At the WC level, PtMo (P6̄m2, hexagonal) shows a unit cell volume (2 atoms) of 30.12 Å³.